Computed values

r²SCAN+rVV10 gives rhombohedral Rb3Mn2OsH9 (R-3m, #166) a unit cell volume (hexagonal axes) of 642.6 Å³, a number of formula units Z of 3 and a volume per atom of 14.28 Å³.